Simulation summary

Crystal, Symmetry, Theory, Remark, Result
Mn3Al4O6F6, I-43m, r²SCAN, another spin order may be lower, magnetic moment per formula unit 14.61 μB
Cu3PSe4, "Pmn21, no. 31", r²SCAN, -, net moment 0.00 μB per formula unit
FeNbTi3, "C2/m, no. 12", r²SCAN, -, net moment 0.21 μB/formula unit
Ga2P4Sr3, "Pnnm, no. 58", HSE, -, magnetic moment 0.00 μB per formula unit
CoFe2, "P-3m1, no. 164", r2SCAN+rVV10, -, net magnetic moment 7.22 μB per formula unit
O5STe, "P212121, no. 19", r2SCAN+rVV10, -, net magnetic moment per formula unit 0.00 μB
PbS2Ta2, "P-6m2, no. 187", r2SCAN+rVV10, the magnetic order is undecided, net moment 0.9 μB/formula unit
CoHfInNi, "I-4m2, no. 119", WC, -, total spin moment 0.47 μB/formula unit